Calculated properties

r2SCAN+rVV10 gives S$_4$SnTi (P2/m) a hull distance of 73 meV atom⁻¹, an atomisation energy per atom of 4.39 eV/atom, a DOS(E$_F$) of 0.06 per eV per atom, a Sommerfeld constant without mass enhancement of 0.84 mJ/(mol K²), a crystal density of 3.81 g/cm3 and a formation energy with SOC of -0.943 eV/atom.
r²SCAN predicts that Cu$_9$Hf$_2$Zr (R-3m) has a hull distance of 75 meV atom⁻¹, an atomisation energy per atom of 4.56 eV/atom, a DOS(E$_F$) of 0.70 per eV per atom, a Sommerfeld constant without mass enhancement of 19.8 mJ/(mol K²), a crystal density of 10.05 g/cm3 and a formation energy with SOC of -0.101 eV/atom.
r²SCAN predicts that Ag$_2$Ba$_8$Rh$_3$ (C2/m) has a hull distance of 46 meV atom⁻¹, an atomisation energy per atom of 3.14 eV/atom, a DOS(E$_F$) of 0.55 per eV per atom, a Sommerfeld constant without mass enhancement of 16.8 mJ/(mol K²) and a crystal density of 4.95 g/cm3.
r²SCAN gives Y2CoSi (P21/m) a hull distance of 88 meV atom⁻¹, an atomisation energy per atom of 4.89 eV/atom, a DOS(E$_F$) of 0.49 per eV per atom, a Sommerfeld constant without mass enhancement of 4.68 mJ/(mol K²) and a crystal density of 5.10 g/cm3.
r²SCAN predicts that GaGe$_5$LaMn$_6$ (Amm2) has a hull distance of 100 meV atom⁻¹, an atomisation energy per atom of 3.76 eV/atom, a DOS(E$_F$) of 0.35 per eV per atom, a Sommerfeld constant without mass enhancement of 10.7 mJ/(mol K²) and a crystal density of 6.95 g/cm3.
r²SCAN predicts that Mg2RhSn (P63/mmc) has a hull distance of 0.0 meV atom⁻¹, an atomisation energy per atom of 3.51 eV/atom, a DOS(E$_F$) of 0.33 per eV per atom, a Sommerfeld constant without mass enhancement of 3.12 mJ/(mol K²), a crystal density of 5.85 g/cm3 and a formation energy with SOC of -0.477 eV/atom.
r2SCAN+rVV10 gives La6Sb2TeS3 (C2/m) a hull distance of 48 meV atom⁻¹, an atomisation energy per atom of 5.58 eV/atom, a DOS(E$_F$) of 0.42 per eV per atom, a Sommerfeld constant without mass enhancement of 12.0 mJ/(mol K²), a crystal density of 6.08 g/cm3 and a formation energy with SOC of -2.022 eV/atom.
r²SCAN gives AgLaMgZn (F-43m) a hull distance of 5 meV atom⁻¹, an atomisation energy per atom of 2.80 eV/atom, a DOS(E$_F$) of 0.48 per eV per atom, a Sommerfeld constant without mass enhancement of 4.48 mJ/(mol K²) and a crystal density of 6.12 g/cm3.
r²SCAN predicts that Ta3W4Mo2 (P-3m1) has a hull distance of 70 meV atom⁻¹, an atomisation energy per atom of 7.52 eV/atom, a DOS(E$_F$) of 0.40 per eV per atom, a Sommerfeld constant without mass enhancement of 8.55 mJ/(mol K²), a crystal density of 16.54 g/cm3 and a formation energy with SOC of -0.077 eV/atom.
r²SCAN predicts that HfNbRu2 (P4/mmm) has a hull distance of 66 meV atom⁻¹, an atomisation energy per atom of 6.87 eV/atom, a DOS(E$_F$) of 0.83 per eV per atom, a Sommerfeld constant without mass enhancement of 7.80 mJ/(mol K²), a crystal density of 12.07 g/cm3 and a formation energy with SOC of -0.526 eV/atom.
r²SCAN gives Au$_5$La (P6/mmm) a hull distance of 66 meV atom⁻¹, an atomisation energy per atom of 4.00 eV/atom, a DOS(E$_F$) of 0.42 per eV per atom, a Sommerfeld constant without mass enhancement of 5.88 mJ/(mol K²), a crystal density of 14.74 g/cm3 and a formation energy with SOC of -0.511 eV/atom.
r2SCAN+rVV10 predicts that Bi$_4$KS$_6$ (Cmcm) has a hull distance of 49 meV atom⁻¹, an atomisation energy per atom of 3.26 eV/atom, a DOS(E$_F$) of 0.16 per eV per atom, a Sommerfeld constant without mass enhancement of 4.2 mJ/(mol K²), a crystal density of 6.12 g/cm3 and a formation energy with SOC of -0.493 eV/atom.
r²SCAN predicts that Zr2Zn (I4/mmm) has a hull distance of 18 meV atom⁻¹, an atomisation energy per atom of 4.48 eV/atom, a DOS(E$_F$) of 0.94 per eV per atom, a Sommerfeld constant without mass enhancement of 6.69 mJ/(mol K²) and a crystal density of 6.72 g/cm3.
r²SCAN gives IrLaY$_2$ (Pnma) a hull distance of 13 meV atom⁻¹, an atomisation energy per atom of 5.40 eV/atom, a DOS(E$_F$) of 0.81 per eV per atom, a Sommerfeld constant without mass enhancement of 7.68 mJ/(mol K²), a crystal density of 7.35 g/cm3 and a formation energy with SOC of -0.565 eV/atom.
r²SCAN predicts that Al$_6$Sc$_2$Zr (P6/mmm) has a hull distance of 51 meV atom⁻¹, an atomisation energy per atom of 4.43 eV/atom, a DOS(E$_F$) of 0.30 per eV per atom, a Sommerfeld constant without mass enhancement of 6.48 mJ/(mol K²) and a crystal density of 3.50 g/cm3.
r²SCAN predicts that Chevrel phase HoMo$_6$S$_8$ has a hull distance of 0.0 meV atom⁻¹, a DOS(E$_F$) of 0.37 per eV per atom, a Sommerfeld constant without mass enhancement of 13.1 mJ/(mol K²) and a crystal density of 6.10 g/cm3.